Simulation summary

We ran WC on Fe2SbBr (R-3m, No. 166) (remark: another spin order may be lower) and found that its magnetic moment per formula unit is 4.93 μB.
We ran GGA-PBEsol on Mo2FePt9 (P4/mmm, No. 123) (remark: doubtful; another spin order may be lower) and found that its total magnetic moment is 1.96 μB/formula unit.
When CoPdNi3 (Imm2, No. 44) is calculated with GGA-PBEsol (remark: another spin order may be lower), the magnetic moment is 4.00 μB/formula unit.
We ran vdW-DF2 on CaFe4Sb12 (Im-3) (remark: in its own antiferromagnetic order) and found that its magnetic moment is 0.00 μB/formula unit.
When Hf2Ti2VSi3 (Pm) is calculated with GGA-PBE (remark: another spin order may be lower), the net magnetic moment per formula unit is 0.61 μB.
We ran DFT-LDA on half-Heusler TiCoSb (F-43m) and found that its magnetic moment is 0.00 μB per formula unit.
We ran r²SCAN on Rh2TeO6 (P42/mnm, No. 136) and found that its magnetic moment is 0.00 μB per formula unit.
We ran TASK on NaHoS2 (R-3m, No. 166) (remark: not the ground state) and found that its net moment is 4.0 μB per formula unit.
When Ag2IF (Cmce, No. 64) is calculated with r²SCAN+rVV10, the total spin moment is 0.00 μB per formula unit.
When LuMgPd2 (P4/mmm, No. 123) is calculated with GGA-PBEsol, the total spin moment per formula unit is 0.00 μB.
We ran r²SCAN+rVV10 on BaSnS2 (P21/c, No. 14) and found that its net magnetic moment per formula unit is 0.00 μB.
We ran BLYP on TiZr2Ga2 (P4/mbm) (remark: other calculations of this phase find no net moment) and found that its net magnetic moment is 1.36 μB per formula unit.